Crystal; Space group; Functional; Result
SnSi2O6; #5; optB88-vdW; unit cell volume (Z = 2) 246.4 Å³
MgPt6Zn; Fm-3m; rSCAN; unit cell volume (32 atoms) 479.9 Å³
CsCu3S2 (cesium copper sulfide); #164; DFT-r2SCAN; unit-cell volume (Z = 1) 163.7 Å³
ordered Zr0.5Ti0.5Sb0.5As0.5; #186; DFT-r2SCAN; "unit-cell volume 166.0 Å³; number of atoms in the cell 8; volume per atom 20.75 Å³"
CsKZrF6 (cesium potassium zirconium fluoride); #149; r2SCAN+D3(BJ); "volume of the unit cell 203.0 Å³; number of formula units Z 1"
In3KAs2Se2; #115; SG4; "conventional cell volume 252.8 Å³; number of atoms in the cell 8; volume per atom 31.61 Å³"
PbO2 (lead oxide); #141; HSEsol; volume of the conventional unit cell (12 atoms) 184.1 Å³
Hf2V3W intermetallic; #166; DFT-r2SCAN; "volume of the unit cell (hexagonal axes, Z = 3) 300.2 Å³; volume per atom 16.68 Å³"
VFe3 intermetallic; #69; MACE-MPA-0 (machine-learned potential); "unit cell volume 185.2 Å³; number of atoms in the cell 16"
NbVMn4 intermetallic; #1; DFT-r2SCAN; "unit cell volume (12 atoms) 169.0 Å³; volume per atom 14.08 Å³"
ZrAuZn4; P6/mmm; SevenNet-0 (machine-learned potential); unit-cell volume (6 atoms) 98.83 Å³
ordered Ta1.5Nb0.5IrAl3; #156; BEEF-vdW; "cell volume 186.7 Å³; number of atoms in the cell 12; volume per atom 15.56 Å³"